## Bi2La4SeTe (P2/m)
r²SCAN+rVV10 results
elastic constant (C11): 98.9 GPa
elastic constant (C12): 30.8 GPa
elastic constant (C13): 46.6 GPa
elastic constant (C22): 101 GPa
elastic constant (C23): 46.9 GPa
elastic constant (C33): 85.0 GPa

## CuIr4Sc5 (P4/mmm)
DFT-r2SCAN results
elastic constant (C11): 264 GPa
elastic constant (C12): 96.1 GPa
elastic constant (C13): 108 GPa
elastic constant (C33): 231 GPa
elastic constant (C44): 79.8 GPa
elastic constant (C66): 73.4 GPa

## Cu4Mg2Sr3 (C2/m)
DFT-r2SCAN results
elastic constant (C46): -0.3 GPa

## Na4SnO4 (P-1)
DFT-r2SCAN results
elastic constant (C24): 3.2 GPa
elastic constant (C25): 0.0 GPa
elastic constant (C26): 0.0 GPa
elastic constant (C34): 2.9 GPa
elastic constant (C35): -6.0 GPa
elastic constant (C36): 2.0 GPa